Simulation summary

| Compound | Space group | Case | Method | Remark | Result |
|---|---|---|---|---|---|
| zinc-blende magnesium selenide | - | - | PBEsol+D3(BJ) | - | directionally averaged hole effective mass (harmonic mean) 0.496 m_0 |
| Ge<sub>6</sub>H<sub>16</sub>O<sub>4</sub>P<sub>2</sub> | P-1 | - | r2SCAN+D3(BJ) | - | directionally averaged hole effective mass (harmonic mean) 1.428 m_0 |
| K2CP2 | C2/m | - | LAK | doubtful | directionally averaged hole effective mass (harmonic mean) 1.493 m_0 |
| GaSe<sub>2</sub> | P1 | uniaxial strain ∥ [100]: +1.6% | SCAN | doubtful | directionally averaged hole effective mass (harmonic mean) 1.367 m_0 |
| Mg8 S1 Se1 Te6 | Pm | - | r2SCAN | doubtful | directionally averaged hole effective mass (harmonic mean) 0.611 m_0 |
| CsNa2Sb | Fm-3m | - | OFR2 | - | directionally averaged hole effective mass (harmonic mean) 0.275 m_0 |
| CaPbCdO<sub>2</sub>ICl | Cm | - | PBEsol | - | directionally averaged hole effective mass (harmonic mean) 1.148 m_0; G<sub>Hill</sub> 16.55 GPa; E<sub>Hill</sub> 43.07 GPa; frequency of the highest optical mode at Γ in the computed cell 493.2 cm⁻¹; mixing energy relative to CaPbCdO<sub>2</sub>Cl<sub>2</sub> and CaPbCdO<sub>2</sub>I<sub>2</sub> in the Cm structure -1.451 meV per atom; ν (Hill average) 0.301 |
| Cs<sub>2</sub>Tl<sub>3</sub>I<sub>2</sub>Br<sub>3</sub> | C2/m | - | PBEsol | - | directionally averaged hole effective mass (harmonic mean) 0.778 m_0; mixing energy relative to Cs<sub>2</sub>Tl<sub>3</sub>I<sub>5</sub> and Cs<sub>2</sub>Tl<sub>3</sub>Br<sub>5</sub> in the C2/m structure 6.049 meV per atom |
| magnesium hexafluorostannate (MgSnF<sub>6</sub>) | Fm-3m | - | LDA+U | doubtful | directionally averaged hole effective mass (harmonic mean) 2.720 m_0 |
| Sr<sub>2</sub>NiPtO<sub>6</sub> | P-3m1 | - | PBEsol | doubtful | directionally averaged hole effective mass (harmonic mean) 2.541 m_0 |
| Mg<sub>3</sub>Zn<sub>2</sub>O<sub>5</sub> | R-3m | - | revTPSS | - | directionally averaged hole effective mass (harmonic mean) 1.068 m_0 |
| Cs<sub>2</sub>Na<sub>2</sub>SIBr | I4mm | - | r2SCAN | doubtful | directionally averaged hole effective mass (harmonic mean) 3.004 m_0 |
| Y<sub>4</sub>N<sub>2</sub>Br<sub>5</sub>Cl | Cm | - | HSE06 | - | directionally averaged hole effective mass (harmonic mean) 2.767 m_0; mixing energy relative to Y<sub>2</sub>NCl<sub>3</sub> and Y<sub>2</sub>NBr<sub>3</sub> in the C2/m structure -1.519 meV per atom |
| Si6H14O5 | C2 | at 3 GPa | HLE16 | doubtful | directionally averaged hole effective mass (harmonic mean) 4.155 m_0 |
| SnZr2S3Se3 | P3m1 | - | rVV10 | - | directionally averaged hole effective mass (harmonic mean) 0.640 m_0; G<sub>Hill</sub> 21.00 GPa; E<sub>Hill</sub> 52.78 GPa; elastic stiffness c11 113.1 GPa; elastic stiffness c12 27.83 GPa |
| Li5CuO4 | C2/m | - | mBJ | doubtful | directionally averaged hole effective mass (harmonic mean) 3.079 m_0 |
| BaCdMnO<sub>4</sub> | Fmm2 | - | PBEsol | doubtful: it relaxed to a cell whose proportions differ from the given one's by over 8% | directionally averaged hole effective mass (harmonic mean) 1.756 m_0; highest spin moment of any atom 2.551 μ_B |
| CaBiS<sub>2</sub>Cl | C2/m | - | r2SCAN+D4 | - | directionally averaged hole effective mass (harmonic mean) 1.842 m_0 |
| Sr<sub>4</sub>SnSe<sub>5</sub> | R-3m | - | LDA | - | directionally averaged hole effective mass (harmonic mean) 0.541 m_0 |
| MgHg3S3Te | Pmn21 | - | r2SCAN | - | directionally averaged hole effective mass (harmonic mean) 0.234 m_0 |
| CsAsF4 | C2 | - | r2SCAN | doubtful | directionally averaged hole effective mass (harmonic mean) 5.824 m_0 |
| CaGeAs<sub>2</sub>O<sub>8</sub> | C2/m | - | PBEsol | doubtful | directionally averaged hole effective mass (harmonic mean) 1.914 m_0 |
| GaAl<sub>2</sub>S<sub>3</sub> | C2/m | - | r2SCAN-L | - | directionally averaged hole effective mass (harmonic mean) 1.664 m_0 |
| Ga2Se2Te | I41md | - | MS2 | - | directionally averaged hole effective mass (harmonic mean) 0.473 m_0 |